rhodium titanium fluoride (RhTiF₆) (P1̄) by r2SCAN+U => elastic constant C11 55.6 GPa, elastic constant C12 -5.3 GPa, elastic constant C13 22.9 GPa, elastic constant C22 44.8 GPa, elastic constant C23 22.8 GPa, elastic constant C33 68.5 GPa